1. La-In-Sn compound La<sub>3</sub>InSn<sub>3</sub> (space group #12): r²SCAN density of states at the Fermi level 0.72 per eV per atom